First-principles data

Formula; Symmetry; Method; Remark; Result
L11 PtPd; R-3m; DFT-PBEsol; -; "lowest optical phonon at the zone centre (negative if imaginary) 108.2 cm⁻¹; mean linear thermal expansion coefficient at 300 K 9.122 10⁻⁶/K; thermal expansion coefficient across the c axis at 300 K 7.941 10⁻⁶/K; thermal expansion coefficient along the c axis at 300 K 11.48 10⁻⁶/K; mean Grüneisen parameter at 300 K 2.414; heat capacity at constant pressure at 300 K 51.22 J/(mol K)"
SrZn2F7; Cmmm; DFT (r2SCAN); -; "energy above hull 82 meV/atom; cohesive energy 3.84 eV/atom; states at Fermi level 0.37 per eV per atom; unenhanced Sommerfeld coefficient 8.8 mJ/(mol K²); density 4.75 g/cm³"
CaNi2Cu10; Fmmm; DFT (r2SCAN); -; "energy above hull 26 meV/atom; cohesive energy 3.90 eV/atom; states at Fermi level 0.39 per eV per atom; unenhanced Sommerfeld coefficient 11.8 mJ/(mol K²); density 7.96 g/cm³"
Mn4Zn5; I4/mmm; DFT (r2SCAN); -; "energy above hull 20 meV/atom; cohesive energy 2.34 eV/atom; states at Fermi level 0.40 per eV per atom; unenhanced Sommerfeld coefficient 8.37 mJ/(mol K²); density 7.16 g/cm³"
CaNi3(P2O7)2; P21/c; r²SCAN+U; -; "vibrational entropy (50 K) 15 J/(mol K); vibrational entropy (100 K) 73 J/(mol K); vibrational entropy (200 K) 218 J/(mol K); vibrational entropy (298 K) 343 J/(mol K); vibrational entropy (600 K) 638 J/(mol K); vibrational entropy (1000 K) 893 J/(mol K)"
Fe4Ni3Pd; Pmma; DFT (r2SCAN); -; "energy above hull 47 meV/atom; cohesive energy 4.65 eV/atom; states at Fermi level 0.60 per eV per atom; unenhanced Sommerfeld coefficient 11.36 mJ/(mol K²); density 8.86 g/cm³"
Cd(C2H6OS)2(SCN)2; P-1; r²SCAN+rVV10; -; "isochoric heat capacity (50 K) 103 J/(mol K); isochoric heat capacity (100 K) 186 J/(mol K); isochoric heat capacity (200 K) 275 J/(mol K); isochoric heat capacity (298 K) 335 J/(mol K); isochoric heat capacity (600 K) 456 J/(mol K); isochoric heat capacity (1000 K) 540 J/(mol K)"
Sc3Ni20B6; Fm-3m; DFT (r2SCAN); -; "vibrational entropy (50 K) 26 J/(mol K); vibrational entropy (100 K) 151 J/(mol K); vibrational entropy (200 K) 441 J/(mol K); vibrational entropy (298 K) 670 J/(mol K); vibrational entropy (600 K) 1131 J/(mol K); vibrational entropy (1000 K) 1494 J/(mol K)"
non-crystalline Al30Y10O60; -; r²SCAN+rVV10; a learned potential made the glass; "vibrational entropy at 300 K 1.83 k_B per atom; zero-point energy 83.3 meV/atom"
DyNiGe2; Immm; DFT (r2SCAN); -; "energy above hull 9 meV/atom; states at Fermi level 0.36 per eV per atom; unenhanced Sommerfeld coefficient 3.40 mJ/(mol K²); density 8.76 g/cm³"
Pd2AuSn2; P3m1; DFT (r2SCAN); -; "energy above hull 45 meV/atom; cohesive energy 3.99 eV/atom; states at Fermi level 0.33 per eV per atom; unenhanced Sommerfeld coefficient 3.95 mJ/(mol K²); density 11.02 g/cm³; formation energy with spin-orbit coupling -0.352 eV/atom"
Ge2TaNbS4; P-6m2; DFT (r2SCAN); -; "energy above hull 132 meV/atom; cohesive energy 5.03 eV/atom; states at Fermi level 0.29 per eV per atom; unenhanced Sommerfeld coefficient 5.44 mJ/(mol K²); density 5.80 g/cm³; formation energy with spin-orbit coupling -0.785 eV/atom"
Zr4Ti2Ga3N3; C2/c; DFT (r2SCAN); -; "energy above hull 64 meV/atom; cohesive energy 5.86 eV/atom; states at Fermi level 0.38 per eV per atom; unenhanced Sommerfeld coefficient 10.7 mJ/(mol K²); density 6.59 g/cm³"
monoclinic wolframite ScNbO4; -; DFT (r2SCAN); -; "mean linear thermal expansion coefficient at 300 K 3.927 10⁻⁶/K; mean Grüneisen parameter at 300 K 0.786; heat capacity at constant pressure at 300 K 112.32 J/(mol K); entropy at 298.15 K 101.34 J/(mol K)"
Tl3RhCl7; Cm; r²SCAN+rVV10; -; "energy above hull 100 meV/atom; cohesive energy 3.01 eV/atom; states at Fermi level 0.65 per eV per atom; unenhanced Sommerfeld coefficient 16.7 mJ/(mol K²); density 5.45 g/cm³; formation energy with spin-orbit coupling -0.956 eV/atom"
a-Mg7Zn3; -; DFT (r2SCAN); "a learned potential made the glass; some cells are partly ordered"; "vibrational entropy at 300 K 4.16 k_B per atom; zero-point energy 30.7 meV/atom"